Compound, Symmetry, Theory, mh* in the heaviest direction [mₑ], Valence band DOS mass [mₑ], Valence-band effective DOS at 300 K [cm⁻³]
CdIn4Sb4Se, R3m, HSE06 with spin–orbit coupling, 2.6, 0.24, 2.9e+18